DFT results

La7SbS5 (Cmcm) / r2SCAN+rVV10 / density of states at the Fermi energy 0.60 per eV per atom
Sr3Pt2Au2Ge4 (Immm) / r2SCAN meta-GGA / density of states at the Fermi energy 0.46 per eV per atom
Ca4Cu2Al3 (C2/m, no. 12) / r2SCAN meta-GGA / density of states at the Fermi energy 0.48 per eV per atom
Y4SbAsTe2 (P2/m, no. 10) / r2SCAN+rVV10 / density of states at the Fermi energy 0.40 per eV per atom
CuNiSe3 (C2/m, no. 12) / r2SCAN meta-GGA / density of states at the Fermi energy 0.34 per eV per atom
Ca5Rh12Ga7 (R-3m, no. 166) / r2SCAN meta-GGA / density of states at the Fermi energy 0.55 per eV per atom
Ac2MgGa7 (P-4m2, no. 115) / r2SCAN meta-GGA / density of states at the Fermi energy 0.28 per eV per atom
Y2Cu3ZnGa4 (P-4m2) / r2SCAN meta-GGA / density of states at the Fermi energy 0.36 per eV per atom
CoAg3Zn4 (P4/mmm, no. 123) / r2SCAN meta-GGA / density of states at the Fermi energy 0.25 per eV per atom
CrNi6Pt2 (C2/m, no. 12) / r2SCAN meta-GGA / density of states at the Fermi energy 0.94 per eV per atom
TiNbMn2 (P4/mmm, no. 123) / r2SCAN meta-GGA / density of states at the Fermi energy 0.51 per eV per atom
Ca4In3Ge4 (C2/m) / r2SCAN meta-GGA / density of states at the Fermi energy 0.26 per eV per atom
Zr2WIn (P4/mmm, no. 123) / r2SCAN meta-GGA / density of states at the Fermi energy 0.53 per eV per atom
Ti3VRu2 (P4/mmm, no. 123) / r2SCAN meta-GGA / density of states at the Fermi energy 0.57 per eV per atom
SrRh4Sb2 (P42/mnm, no. 136) / r2SCAN meta-GGA / density of states at the Fermi energy 0.65 per eV per atom
Ti2W3As4 (Cm, no. 8) / r2SCAN meta-GGA / density of states at the Fermi energy 0.31 per eV per atom
SrCa2Pd2 (C2/c, no. 15) / r2SCAN meta-GGA / density of states at the Fermi energy 0.50 per eV per atom
TiFe (Pm-3m, no. 221) / r2SCAN meta-GGA / density of states at the Fermi energy 0.19 per eV per atom
cubic Laves phase TmIr2 / r2SCAN meta-GGA / density of states at the Fermi energy 0.54 per eV per atom
Bi3MgZn2O8 (P-1, no. 2) / r2SCAN meta-GGA / density of states at the Fermi energy 0.20 per eV per atom
CrPd4Cu (P4/mmm, no. 123) / r2SCAN meta-GGA / density of states at the Fermi energy 0.59 per eV per atom
MoSi (P213) / r2SCAN meta-GGA / density of states at the Fermi energy 0.61 per eV per atom
Ca3Ag2Al9 (Immm) / r2SCAN meta-GGA / density of states at the Fermi energy 0.20 per eV per atom
Ba4Y2Cu6NiO15 (Cm, no. 8) / r2SCAN+U / density of states at the Fermi energy 0.15 per eV per atom